DFT results

A Va_O-W_Hf pair in m-hafnium dioxide was studied in PBE0, where its E_bind (isolated defects minus complex) for W_Hf^{-1} + Va_O^{-1} -> (W_Hf–Va_O)^{-2} equals 1.55 eV.